Task: estimate the PET-MAD-S 1.6 (machine-learned potential) result for MgLi2GeSe4 (I-42m).
Answer: ΔEf -1.06 eV atom⁻¹

Q: What does r2SCAN give for the actinium uranium oxide Ac6UO12 (R-3)?
A: The ΔEf is -3.67 eV atom⁻¹.